r²SCAN+rVV10 predicts that the indium zirconium fluoride In2ZrF6 (space group P-3m1, No. 164) has a ΔHf of -3.04 eV atom⁻¹.